dwornikite (NiSO4·H2O); r²SCAN+U (remark: in its own antiferromagnetic order); magnetic moment 0.00 μB per formula unit